{"compound": "Zr2Ti3Sb4Te", "space_group": "P-3m1", "method": "DFT-r2SCAN", "unit cell volume [Å³]": 465.2, "number of atoms in the cell": 20, "volume per atom [Å³]": 23.26}
{"compound": "Zn10TiZr", "space_group": "C2/m", "method": "DFT-HSE06", "unit cell volume [Å³]": 374.3, "number of formula units Z": 2}
{"compound": "BiZn3I3", "space_group": "Pm", "method": "DFT-r2SCAN", "unit cell volume (Z = 1) [Å³]": 249.1}
{"compound": "LaYSe3", "space_group": "P3m1", "method": "MACE-MPA-0 (machine-learned potential)", "unit cell volume [Å³]": 144.6, "number of formula units Z": 1}
{"compound": "AlGaInP3", "space_group": "Cm", "method": "DFT-PBEsol", "unit cell volume (Z = 2) [Å³]": 262.0, "volume per atom [Å³]": 21.83}
{"compound": "W2As3S4", "space_group": "P312", "method": "r2SCAN+rVV10", "unit cell volume [Å³]": 394.4, "number of atoms in the cell": 18, "volume per atom [Å³]": 21.91}
{"compound": "WO3", "space_group": "R3c", "method": "DFT-r2SCAN", "unit cell volume (hexagonal axes) [Å³]": 323.8, "number of formula units Z": 6}
{"compound": "chalcopyrite ZnSiP2", "space_group": "I-42d", "method": "DFT-HSE06", "unit cell volume [Å³]": 305.4, "number of atoms in the cell": 16}
{"compound": "Sc3GeS2", "space_group": "P-3m1", "method": "SG4", "unit cell volume (6 atoms) [Å³]": 108.7}
{"compound": "TiO2", "space_group": "P3121", "method": "PET-OMat-S (machine-learned potential)", "unit cell volume [Å³]": 182.1, "number of formula units Z": 3}
{"compound": "GaNiSi", "space_group": "F-43m", "method": "DFT-r2SCAN", "unit cell volume [Å³]": 166.1, "number of atoms in the cell": 12, "volume per atom [Å³]": 13.84}
{"compound": "Hg2(OH)F3·H2O", "space_group": "P21/m", "method": "r2SCAN+rVV10", "unit cell volume (Z = 2) [Å³]": 230.2, "volume per atom [Å³]": 11.51}